Simulation summary

With r2SCAN, we obtain for MnFeIr$_{6}$ (P4/mmm) a magnitude of m$_{s}$(Mn) with SOC of 3.46 μ_B, a magnitude of m$_{s}$(Fe) with SOC of 3.18 μ_B, a magnitude of m$_{s}$(Ir) with SOC of 0.19 μ_B and a net spin moment with SOC of 0.74 μB per formula unit.